DFT results

cubic AuZn(111) deposited on hexagonal BN(0001) by r2SCAN+rVV10 with HSE06 band edges (remark: this method failed a lab check: a barrier's change between two metals on one substrate) -> n-type Schottky barrier 2.64 eV, p-type Schottky barrier 2.87 eV
tetragonal Hf3Si2(110) deposited on zinc-blende AlSb(110) by r2SCAN+rVV10 with HSE06 band edges (remark: this method failed a lab check: a barrier's change between two metals on one substrate) -> n-type Schottky barrier 0.852 eV, p-type Schottky barrier 0.702 eV
GaAs(001)–IrSi interface by r2SCAN with HSE06 band edges (remark: this method failed a lab check: a barrier's change between two contacts on one III–V crystal; this method failed a lab check: a barrier's change between two nitrides or other such compounds on Si or Ge) -> n-type Schottky barrier 0.69 eV, p-type Schottky barrier 0.53 eV